{"compound": "HfO8Si2Ti", "space_group": "I-4m2", "method": "HSE06", "unit cell volume (24 atoms) [Å³]": 243.9}
{"compound": "S4TeZr", "space_group": "P2/m", "method": "rev-vdW-DF2", "unit cell volume [Å³]": 141.4, "number of formula units Z": 1}
{"compound": "C18H10Br2N2O4", "space_group": "P21/c", "method": "PET-MAD-S 1.6+D3(BJ) (machine-learned potential)", "unit cell volume (72 atoms) [Å³]": 801.1}
{"compound": "CdF6FeMg", "space_group": "C2/c", "method": "PBE+U", "unit cell volume (36 atoms) [Å³]": 479.2}
{"compound": "C6H6N2O5", "space_group": "P-1", "method": "r²SCAN+rVV10", "unit cell volume [Å³]": 342.8, "number of formula units Z": 2}
{"compound": "Li3STe3V", "space_group": "R3m", "method": "PBEsol", "unit cell volume (hexagonal axes, Z = 3) [Å³]": 732.6}
{"compound": "Ga2N2OSr3", "space_group": "I4/mmm", "method": "r2SCAN", "unit cell volume (Z = 2) [Å³]": 292.2}
{"compound": "CsS3Ta", "space_group": "Pnma", "method": "r²SCAN+rVV10", "unit cell volume [Å³]": 576.4, "number of atoms in the cell": 20, "volume per atom [Å³]": 28.82}
{"compound": "BeCdSe2", "space_group": "Pna21", "method": "HSE06", "unit cell volume [Å³]": 354.9, "number of formula units Z": 4}
{"compound": "AsLa2RhTe", "space_group": "P63/mmc", "method": "PBE", "unit cell volume (10 atoms) [Å³]": 271.7, "volume per atom [Å³]": 27.17}
{"compound": "Hg8S6TeSe", "space_group": "Pm", "method": "HSE06", "unit cell volume [Å³]": 438.8, "number of atoms in the cell": 16}
{"compound": "ZrFe6Ge6", "space_group": "P6/mmm", "method": "PBEsol", "remark": "not the ground state", "unit cell volume (13 atoms) [Å³]": 169.1}